First-principles data

tetragonal LaVO4; r2SCAN meta-GGA; unit cell volume 364.7 Å³; number of formula units Z 4
Ti2Zn2In (I4/mmm, tetragonal); r2SCAN meta-GGA; cell volume 166.3 Å³; number of formula units Z 2
Nb (Fm-3m); DFT (PBE); unit cell volume (4 atoms) 74.67 Å³; volume per atom 18.67 Å³
Ga2AlAs3 (Pm, monoclinic); PET-OMat-S (machine-learned potential); cell volume (12 atoms) 284.7 Å³